[r2SCAN meta-GGA] YMn2Pd9 (P4/mmm): nearest neighbours (Mn–Pd) = 2.74 Å, nearest neighbours (Pd–Pd) = 2.74 Å, nearest neighbours (Y–Pd) = 2.82 Å
[r2SCAN meta-GGA] tetragonal Y2CuAuAl6 (P4mm): nearest neighbours (Cu–Al) = 2.34 Å, nearest neighbours (Au–Al) = 2.45 Å, nearest neighbours (Y–Al) = 3.10 Å
[r2SCAN meta-GGA] KMg4AsP2 (P4/mmm): nearest neighbours (Mg–P) = 2.52 Å, nearest neighbours (Mg–As) = 2.76 Å, nearest neighbours (K–P) = 3.78 Å
[r2SCAN meta-GGA] rhombohedral CaPtAu2Ga4 (R-3m): nearest neighbours (Au–Ga) = 2.54 Å, nearest neighbours (Pt–Ga) = 2.56 Å, nearest neighbours (Ca–Au) = 3.10 Å